First-principles data

r²SCAN predicts that Ra3SeO6 [#148] has a volume of 16.9 Å³ per atom.

r²SCAN predicts that K2CrH5 [#123] has a hole mass (in the ab plane) of 37 m_e and a hole mass (along c) of 44 m_e.

r²SCAN+U+rVV10 gives PbSnVCl6 [#163] a field gradient Vzz (Pb) of 8.44 ×10²¹ V/m², a field gradient's asymmetry (Pb) of 0.00, a field gradient Vzz (Sn) of 1.06 ×10²¹ V/m², a field gradient's asymmetry (Sn) of 0.00, a field gradient Vzz (V) of 0.019 ×10²¹ V/m² and a field gradient's asymmetry (V) of 0.00.

HSE06 predicts that ZrTa2WC4 [#12] has a density of states within about 0.4 eV of the Fermi level of 0.288 states/eV per atom.

r²SCAN gives Ba4AgAuO4F2 [#12] (remark: doubtful) a hole mass (harmonic mean over directions) of 6.407 m_e.

r²SCAN gives 1T-TiTe2 [#164] (+0.5% axial strain in the [1-100] direction) a density of states within about 0.2 eV of the Fermi level of 0.424 states/eV per atom and a mean Fermi velocity of 3.968 10⁵ m/s.

WC gives TaFePt2 [#139] (↑↑↓) a density of states within about 0.4 eV of the Fermi level of 0.691 states/eV per atom, a spin polarisation near the Fermi level of -13.28 %, a largest spin moment on one atom of 2.402 μB and an energy relative to the parallel start of 98.07 meV per Fe atom.

r²SCAN predicts that HfOsBe4 [#216] has an energy of formation of -0.52 eV per atom.

r²SCAN predicts that Rb2LiRhF6 [#225] has a volume of 13.9 Å³ per atom.

HSE06+SOC gives conduction electrons in Zn3WN4 [#121] a highest power factor over relaxation time (300 K) of 8.6 ×10¹⁰ W/(m K² s), a highest power factor over relaxation time (600 K) of 26 ×10¹⁰ W/(m K² s) and a highest power factor over relaxation time (900 K) of 43 ×10¹⁰ W/(m K² s).

r²SCAN gives Sr2YbTaO6(010) surface [#14] (terminated by O over O and SrO, from the bulk band edges) a surface ionization energy of 5.78 eV.

PBEsol predicts that MgCdZnS3 [#160] (-2% axial strain in the [11-20] direction) has a lowest optical phonon at the zone centre (negative if imaginary) of 42.31 cm⁻¹, a mean electronic relative permittivity of 5.429 and a long-wavelength refractive index (mean over directions) of 2.330.

the study of adsorption in HSE06+D4 (starting from r²SCAN's structures) gives RuIrF6(01-12) surface [#148] (slab: large) an adsorption energy of H by HSE06+D4 of -1.27 eV.

r²SCAN gives BaY2NiO5 [Immm] a mean field temperature of 270 K and a Curie Weiss temperature of -256 K.

r²SCAN+rVV10 with HSE06 band edges predicts that P-3m1 CaMg2Sb2(0001) on P42/mnm SnO2(100) has a valence offset (film less substrate) of 3.36 eV and a conduction offset (film less substrate) of 1.69 eV.

PBEsol predicts that ScPdGa [#187] has a resistivity times mean free path, ρλ (mean over directions) of 12.23 10⁻¹⁶ Ω m², a resistivity times mean free path, ρλ (in the basal plane) of 16.07 10⁻¹⁶ Ω m², a resistivity times mean free path, ρλ (along c) of 8.276 10⁻¹⁶ Ω m², a Poisson's ratio (Hill average) of 0.334, a longitudinal speed of sound in a polycrystal of 4.821 km/s and a transverse speed of sound in a polycrystal of 2.406 km/s.

r²SCAN predicts that SrLaAuSTe2 [#63] has a lowest optical phonon at the zone centre (negative if imaginary) of -25.65 cm⁻¹.

r²SCAN with HSE06 band edges predicts that the F self-interstitial in Ba3AlF9 [#62] (at the allowed chemical potentials that minimize its formation energy) has a formation energy with Fermi level at valence band top (charge +1) of 0.41 eV, a formation energy with Fermi level at valence band top (charge 0) of 1.21 eV and a formation energy with Fermi level at valence band top (charge -1) of 3.44 eV.

r²SCAN gives TaNbNiRh [P4mm] a quadrupole coupling size (Nb) of 20.4 MHz, a highest NQR line (Nb) of 3.39 MHz, a field gradient Vzz (Ni) of -3.86 ×10²¹ V/m², a field gradient's asymmetry (Ni) of 0.00, a quadrupole coupling size (Ni) of 15.1 MHz and a highest NQR line (Ni) of 7.55 MHz.

r²SCAN+rVV10 predicts that CuPbS3 [#11] (remark: doubtful: the cell's symmetry or starting geometry may have kept it from a lower structure) has a volume of 24.6 Å³ per atom.

r²SCAN+rVV10 predicts that the monoclinic ZrO2(110)/graphene interface (remark: an idealized interface; this method failed its lab check) has an inverse interface capacitance with relaxed ions of 8.7 m²/F and an added equivalent oxide thickness with relaxed ions of 3.0 Å.

PBEsol gives HgPbSe2 [#115] (constrained to the CdHgSe2 lattice) a theoretical band gap of 0.46 eV.

r²SCAN+U gives BaFe2(SeO3)4 [#13] (temp. 600 K) a lattice thermal conductivity (a) of 0.90 W/(m K), a lattice thermal conductivity (b) of 1.1 W/(m K) and a lattice thermal conductivity (c) of 0.81 W/(m K).

r²SCAN predicts that KAlGeO4 [P63] has an energy above hull of 11 meV/atom, a cohesive energy of 5.28 eV/atom and a density of 3.14 g/cm³.

r²SCAN gives BaCaPtAs2 [#62] a net moment of 0.00 μB per atom.

PBEsol gives ordered Rb0.5Cs0.5O3 [#65] a volume of 19.4 Å³ per atom.

r²SCAN predicts that Nb2MnFe3(21-30) surface [#194] has a surface energy of 2.67 J/m².

r²SCAN gives TiSnF6 [#1] a volume of 14.7 Å³ per atom.

MACE-MPA-0 (machine-learned potential) predicts that La5Nb2O12 [#12] has a lowest optical phonon at the zone centre (negative if imaginary) of 60.62 cm⁻¹.

r²SCAN gives Ti4GaGeN2 [#187] a plasma frequency of 4.09 eV, a rms Fermi velocity of 4.30 ×10⁵ m/s, a resistivity times mean free path of 13.9 ×10⁻¹⁶ Ω m², a lowest plasma frequency of 2.88 eV, a highest plasma frequency of 4.58 eV and a resistivity times mean free path along best axis of 11.9 ×10⁻¹⁶ Ω m².

r²SCAN+rVV10 gives Bi2OS2 [#12] (temp. 300 K) a median free path (heat carriers) of 13 nm, a median speed (heat carriers) of 1.7 km/s and a median lifetime (heat carriers) of 8.9 ps.

r²SCAN predicts that MgZr5 [#123] has an energy of formation of 0.04 eV per atom.